- Ca2PdAuAs2 (P-6m2), (0001) surface, ending in half a plane of AuAs over Ca: r²SCAN workfunction 5.0 eV
- LaMg3Rh (P21/m), (010) surface, ending in 2 Mg over LaMgRh: r²SCAN workfunction 3.5 eV
- Y$_{5}$Pd$_{2}$In$_{4}$ (No. 55), (110) slab, 2 In termination above Pd: r²SCAN workfunction 4.0 eV
- Ta$_{2}$Ge (No. 62), (100) slab, Ta termination above Ta: r²SCAN workfunction 4.3 eV
- Nb$_{4}$NiP (No. 124), (001) slab, 4 Nb termination above NiP: r²SCAN workfunction 4.2 eV
- 1T-LiTiS2 (P-3m1), (01-13) surface: r²SCAN workfunction 3.6 eV
- Ni2AgAl3 (P4/mmm), (110) surface, 4.1 Å film: r²SCAN workfunction 4.6 eV
- MnPd$_{5}$ (No. 65), (131) slab: r²SCAN workfunction 4.9 eV
- Sr$_{3}$Au$_{11}$ (No. 71), (123) slab: r²SCAN workfunction 3.9 eV
- BaMnFeAs$_{2}$ (No. 119), (100) slab, film thickness 5.9 Å: GGA-PBEsol workfunction 3.2 eV
- TmBe$_{13}$ (No. 226), (100) slab, Tm termination above 2 Be: r²SCAN workfunction 2.7 eV
- Ti4Ta2C5 (C2/m), (131) surface, ending in Ti4Ta2C5 over Ti4Ta2C5: r²SCAN workfunction 3.9 eV
- Pt$_{8}$Te (No. 139), (211) slab: r²SCAN workfunction 5.1 eV
- NbNi$_{4}$As$_{2}$ (No. 136), (210) slab, spin-restricted: r²SCAN workfunction 4.2 eV
- SrRh$_{2}$B$_{2}$ (No. 70), (111) slab: r²SCAN workfunction 2.6 eV
- Mo$_{3}$B$_{2}$ (No. 127), (110) slab, half a plane of B termination above Mo$_{2}$B$_{2}$: r²SCAN workfunction 5.0 eV